First-principles data

| crystal | space group | functional | result |
|---|---|---|---|
| L12 LuAl3 | Pm-3m | r²SCAN | unit cell volume (Z = 1) 71.90 Å³ |
| Zn2BePbTe4 | P3m1, No. 156 | PET-MAD-S 1.6 (machine-learned potential) | unit cell volume 244.7 Å³; number of atoms in the cell 8 |
| Sn7Ru3 | Im-3m, No. 229 | GGA-PBE | unit cell volume 850.0 Å³; number of atoms in the cell 40 |
| WC2 | P63/mmc | GGA-PBEsol | unit cell volume 110.7 Å³; number of atoms in the cell 12; volume per atom 9.222 Å³ |